Calculated properties

crystal; space group; system; method; net spin moment [μB/atom]
GdYPI₂; P3m1, #156; -; r2SCAN+rVV10; 0.00
CuMgO2; Cmme; -; DFT-r2SCAN; 0.00
NiPt5Fe2; I4/mmm; -3.6% biaxial strain in the (001) plane; DFT-r2SCAN; 1.19
LiSn2O3(OH)3; Pmn21; -; r2SCAN+rVV10; 0.00
CdV2O(PO4)2; Pnma; -; r2SCAN+U; 0.29
2H-VTe2; P63/mmc; -; DFT (LDA); 0.21
ScHfFeRu; P4mm, #99; -; DFT-r2SCAN; 0.00
CdCl2-type nickel diiodide; -; -; r2SCAN+U+rVV10; 0.00